tetragonal ZrRu8 in I4/mmm, tetragonal by PBEsol+DMFT -> electronic heat capacity coefficient γ 26.226 mJ/(mol K²)
monoclinic PtFeP2 in P21/m, monoclinic, using the RuFeP2 cell parameters by PBEsol+DMFT -> electronic heat capacity coefficient γ 6.620 mJ/(mol K²)
monoclinic HfTaVSi6 in P2, monoclinic by PBEsol+DMFT -> electronic heat capacity coefficient γ 6.075 mJ/(mol K²)
NbTiPtSe6 in P3m1 by PBEsol+DMFT -> electronic heat capacity coefficient γ 8.784 mJ/(mol K²)
tetragonal CoNiP in P4/nmm, tetragonal by PBEsol+DMFT -> electronic heat capacity coefficient γ 1.461 mJ/(mol K²)
tetragonal HfMo2VC4 in P4/mmm, tetragonal by PBEsol+DMFT -> electronic heat capacity coefficient γ 10.656 mJ/(mol K²)
NiAg3Al in Cm by PBEsol+DMFT -> electronic heat capacity coefficient γ 15.670 mJ/(mol K²)
orthorhombic Ba3ZrTiRuO9 in Amm2, orthorhombic, using the Sr3ZrTiRuO9 cell parameters by PBEsol+DMFT -> electronic heat capacity coefficient γ 59.35 mJ/(mol K²)
trigonal ordered PdSe0.25S1.75 in P3m1, trigonal by PBEsol+DMFT -> electronic heat capacity coefficient γ 2.613 mJ/(mol K²)
tetragonal W2Mo in I4/mmm, tetragonal by PBEsol+DMFT -> electronic heat capacity coefficient γ 3.753 mJ/(mol K²)
tetragonal NiPt (001) in I41/amd, tetragonal, slab thickness = 7.6 Å by PBEsol+DMFT -> electronic heat capacity coefficient γ 15.004 mJ/(mol K²)
tetragonal Ba2IrCuO6 in I4/m, tetragonal by PBEsol+DMFT -> electronic heat capacity coefficient γ 30.04 mJ/(mol K²)
Ta3W2Ti in P4/mmm by PBEsol+DMFT -> electronic heat capacity coefficient γ 17.226 mJ/(mol K²)
trigonal Fe3Al2Si in P-3m1, trigonal by PBEsol+DMFT -> electronic heat capacity coefficient γ 21.492 mJ/(mol K²)
tetragonal Ni5Co2Sn in I4/mmm, tetragonal by PBEsol+DMFT -> electronic heat capacity coefficient γ 133.92 mJ/(mol K²)
tetragonal SrFe2SiP in I4mm, tetragonal by PBEsol+DMFT -> electronic heat capacity coefficient γ 10.950 mJ/(mol K²)
orthorhombic TaCo6Ti5 in Cmmm, orthorhombic by PBEsol+DMFT -> electronic heat capacity coefficient γ 64.72 mJ/(mol K²)
hexagonal Ti2Nb3CN4 in P-6m2, hexagonal by PBEsol+DMFT -> electronic heat capacity coefficient γ 12.92 mJ/(mol K²)
tetragonal SrRhGa (101) in P4/nmm, tetragonal, slab thickness = 3.7 Å by PBEsol+DMFT -> electronic heat capacity coefficient γ 2.529 mJ/(mol K²)
tetragonal Sc4TaNbCo6 in I4/mmm, tetragonal by PBEsol+DMFT -> electronic heat capacity coefficient γ 52.37 mJ/(mol K²)
orthorhombic Zr3CrO in Cmcm, orthorhombic by PBEsol+DMFT -> electronic heat capacity coefficient γ 13.560 mJ/(mol K²)
rhombohedral Nb2GaP in R-3m, rhombohedral by PBEsol+DMFT -> electronic heat capacity coefficient γ 6.964 mJ/(mol K²)
triclinic CoPt2Ni in P-1, triclinic by PBEsol+DMFT -> electronic heat capacity coefficient γ 94.84 mJ/(mol K²)
BaCoIrAs2 in F222 by PBEsol+DMFT -> electronic heat capacity coefficient γ 10.885 mJ/(mol K²)
monoclinic Cr8Co in C2/m, monoclinic by PBEsol+DMFT -> electronic heat capacity coefficient γ 56.817 mJ/(mol K²)
monoclinic Pd3NaAg2O6 in P2/m, monoclinic by PBEsol+DMFT -> electronic heat capacity coefficient γ 9.17 mJ/(mol K²)
tetragonal TaRu2Al5 in I4/mmm, tetragonal, P = 6 GPa by PBEsol+DMFT -> electronic heat capacity coefficient γ 12.912 mJ/(mol K²)
Pd3CuO in Pm-3m by PBEsol+DMFT -> electronic heat capacity coefficient γ 11.630 mJ/(mol K²)
tetragonal Pd5Cd in P4/mmm, tetragonal by PBEsol+DMFT -> electronic heat capacity coefficient γ 27.480 mJ/(mol K²)
orthorhombic MoPd in Pmma, orthorhombic by PBEsol+DMFT -> electronic heat capacity coefficient γ 4.686 mJ/(mol K²)
tetragonal Sc3Co2Ga in P4/mmm, tetragonal by PBEsol+DMFT -> electronic heat capacity coefficient γ 14.580 mJ/(mol K²)
rhombohedral Mo2GaC in R-3m, rhombohedral by PBEsol+DMFT -> electronic heat capacity coefficient γ 10.828 mJ/(mol K²)